Simulation summary

With r²SCAN, we obtain for KMnOsO₆ [P312, no. 149] a hole mass (in the ab plane) of 44 m_e.
With r2SCAN+rVV10, we obtain for Mn₂Te₂S [R3̄m, no. 166] a volume of 23.2 Å³/atom.
With r²SCAN, we obtain for Sr₂Bi₃RuO₁₂ [P1̄, no. 2] a net moment of 0.00 μB/atom.
With r²SCAN, we obtain for La2ZnGa [P4/mmm] a field gradient Vzz (La) of 4.04 ×10²¹ V/m², a field gradient's asymmetry (La) of 0.60, a quadrupole coupling size (La) of 20.1 MHz, a highest NQR line (La) of 4.15 MHz, a field gradient Vzz (Zn) of -0.53 ×10²¹ V/m² and a field gradient's asymmetry (Zn) of 0.00.
With r2SCAN+rVV10, we obtain for TlAgCa₂Cl₆ [R3, no. 146] a mean electron mass of 1.00 m_e.
Calculations on La₂PdGe₃ [Fmmm, no. 69] with r²SCAN yield an absorption of a small sphere in water (400 to 700 nm) of 13 μm²/μm³ and an absorption of a small sphere in water (700 to 1350 nm) of 4.9 μm²/μm³.
Calculations on Cs₂SnAs₂ [Ibam, no. 72] with r2SCAN+SOC (remark: The undoped crystal's own electrons and holes change the coefficient by 10 μV/K or more up to 10¹⁸ per cm³ at 900 K, and the second set's often at heavier doping and lower temperature too. Those values hang on the gap, and on giving electrons and holes the same relaxation time. r2SCAN usually makes a gap too narrow. HSE06 gives these bands a gap of 1.68 eV) yield a undoped carriers of each sign (900 K) of 8.4e+16 per cm³.
With HSE, we obtain for La₈CuGa₇O₂₄ [P1̄, no. 2] a largest atomic moment of 1.09 μB, a magnetisation of 0.00 T and a lead of parallel spins over the best other order of -3 meV per magnetic atom.
Calculations on V₂W₂Mo₅ [P1̄, no. 2] with r²SCAN yield an energy of formation of -0.07 eV/atom.
With r²SCAN, we obtain for Y₄IrSn₃ [Pmm2, no. 25] a width of hyperbolic range of 0.00 eV and a mean interband ε2 from 800 to 2500 nm of 32.
With r²SCAN, we obtain for CaMg₈ [I4/mmm, no. 139] a reflectance (450 nm) of 85 %, a reflectance (550 nm) of 86 %, a reflectance (633 nm) of 86 % and a reflectance (650 nm) of 86 %.
Calculations on SrMnF₆ [P3̄1c, no. 163] with r2SCAN+U yield an energy above hull of 31 meV/atom and a density of 3.68 g/cm³. In the lab, SrMnF6 (BaGeF6 type, R-3m) shows a density of 4.43 g/cm³ (powder, X-ray density).